| formula | space group | case | functional | remark | result | expt. |
|---|---|---|---|---|---|---|
| ScTe | P63/mmc | at 300 K | r2SCAN | metallic, and in good metals electrons carry most of the heat; the lattice part leaves out scattering by electrons, so may be too high | κel at room temperature from the Wiedemann–Franz relation 9.0 W/m-K; lattice thermal conductivity 4.9 W/m-K; lattice thermal conductivity κl in the absence of isotopic disorder 4.9 W/m-K; lattice thermal conductivity including grain-boundary scattering (100 nm grains) 3.3 W/m-K; lattice thermal diffusivity αL 3.1 mm²/s; ρc_v 1.56 MJ/(m³ K); heat-capacity-weighted anharmonic phonon linewidth as a percentage of frequency 2.2 | - |
| Ga6Te4SeS | - | neutral sulfur on the tellurium site (S_Te) (site 4 of 4) in a sheet, 60-atom cell | LDA | doubtful | CBM depth below vacuum 4.04 eV | - |
| thallic oxide | Ia-3 | - | vdW-DF3-opt2 | - | heat of formation -0.79 eV atom⁻¹ | formation enthalpy -394.6 kJ/mol (Mn2O3 type (D5_3), 298 K) |
| CoCaN | P42/mmc | double counting: following, bands: pbesol, kelvin: 600 | PBEsol+DMFT at 600 K | - | share of the density of states projected onto magnetic ions at the poorer gap edge in dynamical mean-field theory (0 if there is no gap or a wide band sets it) 0.00 % | - |
| MnC4H4O4·4H2O | P-1 | - | r2SCAN+U+rVV10 | - | elastic modulus c24 -6.2 GPa; elastic modulus c25 -2.9 GPa; elastic modulus c26 11.4 GPa; elastic modulus c34 -5.2 GPa; elastic modulus c35 -3.7 GPa; elastic modulus c36 7.7 GPa | - |
| Fe4Ta4Si7 | I4/mmm | - | r2SCAN | metallic, and in good metals electrons carry most of the heat | Pugh ratio (K/G) 1.58; P-wave velocity VP 6.29 km/s; sound velocity vT (shear mode) 3.68 km/s; Debye sound velocity vD 4.09 km/s; ΘD 516 K; minimum phonon thermal conductivity 1.4 W/m-K | - |
| Sb2Se2Te | R3m | -3% uniaxial strain along [0001], other dimensions held | LDA | - | elastic strain energy 5.001 meV/atom; uniaxial stress (tension positive) -2.100 GPa | - |
| potassium bromate | R3m | - | r2SCAN | - | energy above the ground-state hull 145 meV/atom; cohesive energy 2.81 eV atom⁻¹; crystallographic density Dx 3.28 g/cm^3 | density 3.27 g/cm³ |
| Bi4Ag2Mg2Sr3 | P-3m1 | +1.2% biaxial strain in the (0001) plane | PBEsol | - | elastic strain energy 2.712 meV/atom; average in-plane stress (tensile positive) 1.198 GPa | - |
| Pu2PdLi3Se6 | C2/m | - | r2SCAN | - | magnitude of the Pd spin magnetic moment with spin-orbit coupling 0.35 μB; magnitude of the Pu spin magnetic moment with spin-orbit coupling 4.55 μB | - |
| copper thiophosphate | Pmn21 | - | HSE06 | - | calculated smallest direct gap 2.36 eV | - |
| STPP | C2/c | - | r2SCAN | - | elastic modulus c11 73.7 GPa; elastic modulus c12 23.0 GPa; elastic modulus c13 37.1 GPa; elastic modulus c22 82.0 GPa; elastic modulus c23 24.4 GPa; elastic modulus c33 77.3 GPa | - |
| C10H10CoF6O5 | P-1 | - | r2SCAN+rVV10 | - | zz component of the Co electric-field-gradient tensor in its principal axis system 11.9 ×10²¹ V/m²; EFG asymmetry (Co) 0.56; abs(CQ) for Co 121 MHz; highest Co NQR frequency 25.1 MHz | - |
| ScCe3O4Br4 | Amm2 | - | r2SCAN+rVV10 | - | heat of formation -3.15 eV atom⁻¹ | - |
| SnAu3Sc4 | R-3m | zinc at the tin position (Zn_Sn), 1 in 4 | r2SCAN+SOC | - | ΔE_sub 0.18 eV | - |
| LiPr2OsO6 | P21/c | - | r2SCAN | without LO-TO splitting | highest Γ-point phonon frequency 707 cm⁻¹ | - |